First-principles data

With dielectric-dependent PBE0, we obtain for an a-Ti0.8Zr0.2O2/germanium stack (remark: a learned potential made the glass; this method failed its lab check) a calculated electronic band gap of the insulating layer of 4.780 eV. Calculations on an a-Ca2Ta2O7/4H-SiC stack with dielectric-dependent PBE0 (remark: a learned potential made the glass) yield a calculated electronic band gap of the insulating layer of 6.343 eV. Calculations on an a-Be0.9Ca0.1O/4H-SiC stack with dielectric-dependent PBE0 (remark: a learned potential made the glass) yield a calculated electronic band gap of the insulating layer of 7.730 eV. Calculations on an a-Hf0.9Dy0.1O1.95/4H-SiC stack with dielectric-dependent PBE0 (remark: a learned potential made the glass; 4f levels left out) yield a calculated electronic band gap of the insulating layer of 6.018 eV.